{"compound": "Mo3Ru3AgAl", "space_group": "#25", "system": "+4.5% [010]/[001] shear strain", "method": "AM05", "N(E) within ~0.2 eV of E_F [states/eV per atom]": 0.952}